Crystal  Space group  Theory  Remark  Result
FeZnTe2  No. 160  DFT-PBEsol  not the ground state  magnetic moment 3.38 μB per formula unit
TiVGaN  P-3m1  DFT (r2SCAN)  -  total magnetic moment 0.00 μB per formula unit
Ni8Pt3Zn  P4/mmm  DFT-PBEsol  the magnetic order is undecided  magnetic moment 4.91 μB per formula unit
Rh5CoAl4  P4/mmm  DFT-PBEsol  -  net moment 2.88 μB per formula unit
Ca5Cr5O14  No. 164  DFT (r2SCAN)  -  magnetic moment per formula unit 0.00 μB
UCo4B4  No. 137  DFT-PBE  -  net moment per formula unit 0.00 μB
VCr2B4  No. 71  DFT (r2SCAN)  -  total magnetic moment per formula unit 0.00 μB
MgGe(OH)6  P-1  HSE06+D3  -  total spin moment 0.00 μB/formula unit
SrZn2Al2Ge2  No. 164  DFT (r2SCAN)  -  magnetic moment per formula unit 0.00 μB
Y3Hg5  P-62m  r2SCAN+rVV10  -  net magnetic moment 0.00 μB per formula unit
AgAu(CN)2  No. 71  DFT (r2SCAN)  -  net moment per formula unit 0.00 μB
cubic barium zirconate  -  r2SCAN+rVV10  -  net moment 0.00 μB per formula unit
GdYTe2  No. 187  DFT-PBEsol  another spin order may be lower  net magnetic moment per formula unit 8.38 μB
MnPt5Sb  P4/mmm  hybrid DFT (HSE06)  -  net moment 4.87 μB per formula unit
VNi15Al4  No. 123  DFT (r2SCAN)  the magnetic order is undecided  net moment 2.67 μB/formula unit
Cu3In2AlO6  No. 193  r2SCAN+U  -  magnetic moment 0.00 μB per formula unit
Fe5Co3Pt2  No. 123  DFT (r2SCAN)  another spin order may be lower  magnetic moment 21.14 μB/formula unit
CoNi5O8  No. 216  mBEEF  another spin order may be lower  magnetic moment 10.81 μB/formula unit
LiSm2YTe5  No. 36  DFT (r2SCAN)  4f moments left out  magnetic moment 0.00 μB/formula unit
NaGaO2  R-3m  DFT-PBEsol  -  magnetic moment 0.00 μB per formula unit
Hg4CdTeS4  No. 119  r2SCAN+rVV10  -  net moment per formula unit 0.00 μB
V3NiCo4Si4  No. 6  DFT (r2SCAN)  doubtful; another spin order may be lower  net moment 3.41 μB/formula unit
CaBiI  No. 129  r2SCAN+rVV10  -  total magnetic moment 0.00 μB/formula unit
Ba5Nb8O18  No. 123  DFT (r2SCAN)  -  net moment 0.00 μB per formula unit